We ran PBE0 on a defect pair of gallium at the zirconium position and yttrium at the zirconium position (Ga(Zr)–Y(Zr)) in m-ZrO2 and found that its binding energy Eb (isolated defects minus complex) for Ga(Zr)^{1-} + Y(Zr)^{1-} -> (Ga(Zr)–Y(Zr))^{2-} is 0.03 eV.